r2SCAN+rVV10 predicts that the Al(100) (Fm-3m)/ZrSiO4(110) (I4_1/amd) interface has a shortest distance across of 1.82 Å and an interface dipole of 0.280 eV.
r2SCAN gives the V-Mo-Rh compound VMo2Rh3 [Cmmm, No. 65] a field gradient Vzz (V) of 1.21 ×10²¹ V/m², a field gradient's asymmetry (V) of 0.04, a quadrupole coupling size (V) of 1.52 MHz and a highest NQR line (V) of 0.326 MHz.
HSE06 + spin-orbit coupling gives electrons in the conduction band of titanium tin oxide Ti3Sn7O20 [Cmmm, No. 65] a highest power factor over relaxation time (300 K) of 5.4 ×10¹⁰ W/(m K² s) and a highest power factor over relaxation time (600 K) of 12 ×10¹⁰ W/(m K² s).
r2SCAN+rVV10 gives the BiOI(001) (P4/nmm)/BN(100) (F-43m) interface a work of separation of 0.293 J/m², a shortest distance across of 3.30 Å and an interface dipole of -0.118 eV.
HSE06 gives the cesium titanium selenide CsTiSe2 [C2/c, No. 15] a largest spin moment on one atom of 0.903 μB.
r2SCAN+rVV10 predicts that Bi1 Ge1 K1 S3 [P2_1/m, No. 11] has a distance to the next valence band of 0.57 eV.
r2SCAN + spin-orbit coupling gives electrons in the conduction band of sodium copper arsenide Na2CuAs [Cmcm, No. 63] (remark: The undoped crystal's own electrons and holes change the coefficient by 10 μV/K or more up to 10¹⁸ per cm³ at 900 K, and the second set's often at heavier doping and lower temperature too. Those values hang on the gap, and on giving electrons and holes the same relaxation time. r2SCAN usually makes a gap too narrow. HSE06 gives these bands a gap of 1.27 eV) a highest power factor over relaxation time (300 K) of 9.4 ×10¹⁰ W/(m K² s), a highest power factor over relaxation time (600 K) of 32 ×10¹⁰ W/(m K² s) and a highest power factor over relaxation time (900 K) of 58 ×10¹⁰ W/(m K² s).
r2SCAN+rVV10 predicts that the Mg(0001) (P6_3/mmc)/ZrB2(10-11) (P6/mmm) interface has a work of separation of 2.13 J/m², a shortest distance across of 2.42 Å and a contact potential of -0.294 eV.